Simulation summary

compound  space group  method  resistivity times mean free path, ρλ (along c) [10⁻¹⁶ Ω m²]
LaRhSi<sub>3</sub>  #107  PBEsol  19.70
SrAl<sub>2</sub>Si<sub>2</sub>  #164  PBEsol  100.3